Calculated properties

calcium magnesium oxide (Ca3MgO4) (Cmmm), Ca-site vacancy (VCa), 2a (0, 0, 0) by r²SCAN with HSE06 band edges (remark: further charges may be stable) -> unpaired electrons (charge +2) 0.00, unpaired electrons (charge -1) 1, unpaired electrons (charge -2) 0.00
lead zirconium titanium oxide (Pb5Zr4TiO15) (Cm), Pb-site vacancy (VPb), 2a (-0.0, 0, 0.8) by r²SCAN with HSE06 band edges -> unpaired electrons (charge -1) 1, unpaired electrons (charge -2) 0.00
α-NaFeO2-type SrHfN2 (R-3m), Eu on the Sr site (EuSr) by r²SCAN with HSE06 band edges -> unpaired electrons (charge +1) 6, unpaired electrons (charge 0) 7
tetragonal SiS2 (I-42d), interstitial S by r²SCAN with HSE06 band edges -> unpaired electrons (charge +2) 0.00, unpaired electrons (charge +1) 1, unpaired electrons (charge 0) 0.00, unpaired electrons (charge -2) 0.00
barium zinc niobium oxide (Ba3ZnNb2O9) (P-3m1), O-site vacancy (VO), atomic position 6i: 0.17, 0.83, 0.68 by r²SCAN with HSE06 band edges (remark: further charges may be stable) -> unpaired electrons (charge +2) 0.00, unpaired electrons (charge +1) 1, unpaired electrons (charge 0) 0.00
Y3O4Br (Cmcm), F on the O site (FO), 4c position, (x, y, z) = (0, 0.57, 0.25) by r²SCAN with HSE06 band edges (remark: further charges may be stable) -> unpaired electrons (charge +1) 0.00, unpaired electrons (charge 0) 1
strontium lanthanum gallium oxide (Sr2LaGaO5) (Fmmm), Li on the Sr site (LiSr), Wyckoff position 8g (0.17, 0, 0) by r²SCAN with HSE06 band edges -> unpaired electrons (charge +1) 0.00, unpaired electrons (charge 0) 1, unpaired electrons (charge -1) 0.00
Ag2ZnSiS4 (Pmn21), N on S's site, site 2a at 0 0.65 0.32 by r²SCAN with HSE06 band edges -> unpaired electrons (charge 0) 1, unpaired electrons (charge -1) 0.00